DFT results

[r2SCAN meta-GGA] double perovskite Cs2NaScF6: cell volume V (Z = 4) = 686.8 Å³, volume per atom = 17.17 Å³
[revTPSS] C1 Cr1 N1 Ti1 [No. 160] (remark: not the ground state; doubtful): conventional cell volume (hexagonal axes) = 111.3 Å³, number of formula units Z = 3
[r²SCAN+rVV10] barium strontium zirconium oxide (BaSrZr2O6) [No. 123]: volume of the unit cell = 144.9 Å³, number of formula units Z = 1
[MACE-MPA-0+D3(BJ) (machine-learned potential)] I2 S1 Sb2 Se1 [No. 31]: cell volume (Z = 2) = 371.1 Å³
[rev-vdW-DF2] bismuth monosulfide (BiS) [No. 164]: volume of the unit cell (12 atoms) = 329.2 Å³, volume per atom = 27.44 Å³
[r2SCAN meta-GGA] Hf-Co-Al compound HfCo2Al [No. 123]: unit cell volume = 217.0 Å³, number of formula units Z = 4
[r²SCAN+rVV10] silver magnesium tin chloride (Ag2MgSn2Cl8) [No. 5]: unit cell volume (Z = 2) = 620.9 Å³
[r2SCAN meta-GGA] CsAuTe2Se [C2/c]: cell volume V (20 atoms) = 757.4 Å³, volume per atom = 37.87 Å³